DFT results

- CsCeTe2 in R-3m: r2SCAN+rVV10 volume of the unit cell (hexagonal axes, 12 atoms) 505.2 Å³, volume per atom 42.10 Å³
- NbCoAs in Pnma, orthorhombic: r2SCAN meta-GGA volume of the unit cell (Z = 4) 167.2 Å³
- FrAuS in Cmcm, orthorhombic: PET-MAD-S 1.6+D3(BJ) (machine-learned potential) (remark: doubtful: it relaxed to a cell whose proportions differ from the given one's by over 8%) volume of the unit cell (Z = 4) 461.1 Å³, volume per atom 38.42 Å³
- AgNb₃O₈ in C2/c, monoclinic: MACE-MPA-0 (machine-learned potential) volume of the unit cell (Z = 4) 629.3 Å³
- ScRu₃Al₂ in P3̄m1, trigonal: DFT (PBEsol) volume of the unit cell 84.48 Å³, number of atoms in the cell 6, volume per atom 14.08 Å³
- CaCd₇O₈ in P3m1, trigonal: SevenNet-l3i5 (machine-learned potential) volume of the unit cell 275.1 Å³, number of atoms in the cell 16
- YCuOS in Pmm2: AM05+U volume of the unit cell 66.89 Å³, number of formula units Z 1, volume per atom 16.72 Å³
- Cd₂Sn₂SSe₃ in R3m, rhombohedral: DFT-LDA volume of the unit cell (hexagonal axes) 554.9 Å³, number of formula units Z 3, volume per atom 23.12 Å³
- Ni₂CuAl in I4/mmm, tetragonal: r2SCAN+rVV10 volume of the unit cell (8 atoms) 89.21 Å³
- NiMn₂F₆ in P4₂/mnm, tetragonal: r2SCAN meta-GGA volume of the unit cell 221.6 Å³, number of atoms in the cell 18
- NbP in Fm3̄m, cubic: DFT-LDA volume of the unit cell (8 atoms) 125.0 Å³
- CaPtN in P4₂/mmc, tetragonal: PET-MAD-S 1.6 (machine-learned potential) volume of the unit cell 101.4 Å³, number of atoms in the cell 6, volume per atom 16.90 Å³
- Mg₄Cd₅HgTe₁₀ in C222, orthorhombic: PET-MAD-S 1.6 (machine-learned potential) volume of the unit cell 1384 Å³, number of formula units Z 2
- Zr₆IrCu₅ in Cmmm, orthorhombic: r2SCAN meta-GGA volume of the unit cell 417.1 Å³, number of formula units Z 2
- Y₂Ir₂C in Pmmm, orthorhombic: r2SCAN+rVV10 volume of the unit cell 89.35 Å³, number of formula units Z 1
- SiCO₄ in Cc, monoclinic: SevenNet-l3i5 (machine-learned potential) volume of the unit cell (24 atoms) 264.1 Å³
- LaYNb2O8 in I-4: SevenNet-l3i5 (machine-learned potential) volume of the unit cell (Z = 2) 328.4 Å³
- lonsdaleite Ge: MACE-MPA-0 (machine-learned potential) volume of the unit cell (4 atoms) 94.29 Å³
- Ca₂InTaO₆ in P2₁/c, monoclinic: r2SCAN+rVV10 volume of the unit cell (20 atoms) 247.6 Å³, volume per atom 12.38 Å³
- ordered Hf₀.₅Ti₀.₅O₂ in I4₁/a, tetragonal: DFT (PBEsol) volume of the unit cell (24 atoms) 250.3 Å³, volume per atom 10.43 Å³
- ordered Hf₀.₂₅Zr₀.₇₅Cu in P4mm, tetragonal: r2SCAN meta-GGA volume of the unit cell (8 atoms) 137.2 Å³, volume per atom 17.15 Å³
- Au₄AlGa₃O₈ in P1, triclinic: r2SCAN meta-GGA volume of the unit cell 232.9 Å³, number of atoms in the cell 16, volume per atom 14.55 Å³
- LaTiPd₂Zn in I4̄m2, tetragonal: DFT (PBEsol) volume of the unit cell 192.2 Å³, number of atoms in the cell 10
- KTaO₃ in Amm2, orthorhombic: r2SCAN meta-GGA volume of the unit cell 127.6 Å³, number of atoms in the cell 10
- InAlPAs in R3m: PET-MAD-S 1.6 (machine-learned potential) volume of the unit cell (hexagonal axes) 291.6 Å³, number of atoms in the cell 12, volume per atom 24.30 Å³
- CoFeO₃ in R3̄, rhombohedral: r2SCAN meta-GGA volume of the unit cell (hexagonal axes) 279.3 Å³, number of formula units Z 6, volume per atom 9.310 Å³
- Ta₃C₂N in Ama2, orthorhombic: PET-MAD-S 1.6 (machine-learned potential) volume of the unit cell (24 atoms) 286.7 Å³
- Li₂HfTa in Pmm2, orthorhombic: DFT (PBE) volume of the unit cell (4 atoms) 76.86 Å³
- TaPtAl in P63/mmc: r2SCAN meta-GGA volume of the unit cell 94.62 Å³, number of formula units Z 2
- Ca₄Bi₂AsPO₁₂ in Cm, monoclinic: OFR2 volume of the unit cell (Z = 2) 568.4 Å³
- Na5LiSb2 in P4/mmm: r2SCAN meta-GGA volume of the unit cell (8 atoms) 200.8 Å³
- BaS₂ in C2/c, monoclinic: DFT (PBE) volume of the unit cell 361.9 Å³, number of formula units Z 4